[MACE-MPA-0 (machine-learned potential)] Ta2W2CN3 (space group Pmm2, no. 25): unit cell volume (8 atoms) = 84.31 Å³, volume per atom = 10.54 Å³
[SevenNet-l3i5 (machine-learned potential)] Ag2Se (space group I4/mmm, no. 139): unit cell volume = 135.3 Å³, number of atoms in the cell = 6, volume per atom = 22.55 Å³
[PET-MAD-S 1.6 (machine-learned potential)] Ag2InSbSe4 (space group Cmme, no. 67): unit cell volume = 745.3 Å³, number of formula units Z = 4
[PBEsol] Sc2GaN3 (space group C2/m, no. 12): unit-cell volume = 254.7 Å³, number of formula units Z = 4
[r²SCAN+rVV10] Cu3Ga2P4 (space group R3m, no. 160): unit cell volume (hexagonal axes) = 911.5 Å³, number of atoms in the cell = 54, volume per atom = 16.88 Å³
[r²SCAN] eta-AuSn4 (space group Ccce): unit cell volume = 509.7 Å³, number of atoms in the cell = 20
[r²SCAN] Mg2CuGaS4 (space group I-42m, no. 121): unit cell volume = 328.8 Å³, number of atoms in the cell = 16, volume per atom = 20.55 Å³
[SCAN+rVV10] LiAlS2 (space group I-42d, no. 122): cell volume = 311.3 Å³, number of atoms in the cell = 16
[r²SCAN+rVV10] La4Pd2ThTe8 (space group C2): unit-cell volume = 928.2 Å³, number of formula units Z = 2
[r²SCAN+rVV10] C7H8O4 (space group P21/c): volume of the unit cell (76 atoms) = 664.2 Å³
[PBE+D3(BJ)] SnSTe (space group R3m, no. 160): unit-cell volume (hexagonal axes) = 226.9 Å³, number of formula units Z = 3, volume per atom = 25.21 Å³
[r²SCAN] ScTi2 (space group Cmcm, no. 63): unit-cell volume = 236.9 Å³, number of formula units Z = 4, volume per atom = 19.74 Å³
[r²SCAN] Cs2RbAlCl6 (space group Fm-3m): cell volume V = 1275 Å³, number of atoms in the cell = 40
[r²SCAN] AgHg2InS4 (space group Cm, no. 8): volume of the unit cell = 405.9 Å³, number of formula units Z = 2
[RPBE] diamond (C): unit-cell volume = 46.27 Å³, number of atoms in the cell = 8
[LDA] L12 MnPt3 (space group Pm-3m, no. 221): unit cell volume (Z = 1) = 56.72 Å³, volume per atom = 14.18 Å³
[r²SCAN+D3(BJ)] anti-rutile Ti2N: unit cell volume = 72.56 Å³, number of formula units Z = 2, volume per atom = 12.09 Å³
[r²SCAN+U] ScWO4 (space group Cmmm, no. 65): conventional cell volume = 140.4 Å³, number of atoms in the cell = 12, volume per atom = 11.70 Å³
[r²SCAN] Dy6SbO12 (space group R-3, no. 148): unit cell volume (hexagonal axes, 57 atoms) = 769.5 Å³
[optPBE-vdW] HgZn5Te6 (space group C222): cell volume = 745.6 Å³, number of formula units Z = 2
[PBEsol] ordered Sn0.25Ge0.75Te (space group R-3m, no. 166): volume of the unit cell (hexagonal axes) = 649.0 Å³, number of atoms in the cell = 24, volume per atom = 27.04 Å³
[r²SCAN+SOC] CaYRh4 (space group F-43m, no. 216): volume of the conventional unit cell = 421.3 Å³, number of atoms in the cell = 24, volume per atom = 17.55 Å³
[r²SCAN] CdZn3Hg2S5Se (space group Cm): unit cell volume (24 atoms) = 551.0 Å³
[MACE-MPA-0 (machine-learned potential)] stannite Cu2ZnSnS4: volume of the unit cell (Z = 2) = 326.6 Å³
[r²SCAN] Ir2CuZn8 (space group Immm, no. 71): volume of the conventional unit cell (Z = 2) = 310.6 Å³
[r²SCAN] ZrTaVSi6 (space group P2, no. 3): cell volume V = 130.7 Å³, number of formula units Z = 1
[LDA] PbZnSe2 (space group P-4m2, no. 115): cell volume = 113.9 Å³, number of formula units Z = 1
[GFN1-xTB (tight binding)] ordered Ge0.2Si0.8C (space group I-4m2, no. 119): unit cell volume (20 atoms) = 229.2 Å³, volume per atom = 11.46 Å³
[PET-OMat-S (machine-learned potential)] FePd3 (space group Pmmm): volume of the conventional unit cell (Z = 1) = 58.60 Å³
[PBEsol] BeMn3S4 (space group Cm, no. 8): cell volume (Z = 2) = 283.7 Å³
[PBEsol] MnPSiO (space group Pmc2_1, no. 26): conventional cell volume = 122.4 Å³, number of atoms in the cell = 8, volume per atom = 15.30 Å³
[SevenNet-l3i5 (machine-learned potential)] Zr4CrCN4 (space group I4mm, no. 107): unit-cell volume = 240.9 Å³, number of atoms in the cell = 20, volume per atom = 12.04 Å³